DFT results

compound & symmetry & functional & remark & result \\
\hline
Ni$_2$Co$_4$TaTi & Pmm2, orthorhombic & DFT (PBEsol) & - & cell volume V (Z = 1) 91.22 Å³; volume per atom 11.40 Å³ \\
Al4MnPd5 & P4/mmm & hybrid DFT (HSE06) & not the ground state & cell volume V (10 atoms) 145.1 Å³ \\